DFT results

Q: What does PET-OMAD-S+D3(BJ) (machine-learned potential) give for SC16 AlAs?
A: The volume of the conventional unit cell is 324.1 Å³ and the number of atoms in the cell is 16.

Task: estimate the r2SCAN meta-GGA result for WTaMoNi5 (Cm).
Answer: cell volume V 201.8 Å³ and number of atoms in the cell 16

Q: What does r2SCAN meta-GGA give for Lu2CuPS2 (R3m)?
A: The unit-cell volume (hexagonal axes) is 359.6 Å³ and the number of atoms in the cell is 18.

Task: estimate the r2SCAN+rVV10 result for LiBe2F5 (C2221).
Answer: cell volume 348.2 Å³ and number of atoms in the cell 32

Task: estimate the PET-OMAD-S (machine-learned potential) result for HfZrO4 (Pban).
Answer: cell volume 131.7 Å³, number of atoms in the cell 12 and volume per atom 10.98 Å³

Task: estimate the AM05 result for Mn2CoIn (F-43m) (remark: not the ground state).
Answer: unit-cell volume 221.9 Å³ and number of atoms in the cell 16

Q: What does DFT (PBEsol) give for KNO3 (R32)?
A: The cell volume V (hexagonal axes, Z = 3) is 257.2 Å³ and the volume per atom is 17.15 Å³.

Q: What does r2SCAN+rVV10 give for BiScO4 (P2/c)?
A: The unit cell volume is 150.1 Å³ and the number of formula units Z is 2.

Q: What does LAK give for L12 PtCu3?
A: The cell volume V (Z = 1) is 52.68 Å³ and the volume per atom is 13.17 Å³.

Task: estimate the r2SCAN meta-GGA result for VMnRuZn (F-43m).
Answer: cell volume (16 atoms) 213.6 Å³

Q: What does r2SCAN meta-GGA give for ZrMn3Zn9 (C2/m)?
A: The volume of the unit cell is 388.4 Å³ and the number of formula units Z is 2.

Task: estimate the MACE-MPA-0 (machine-learned potential) result for BaPbMgN6Ge6O6 (R3).
Answer: cell volume (hexagonal axes) 1007 Å³, number of atoms in the cell 63 and volume per atom 15.99 Å³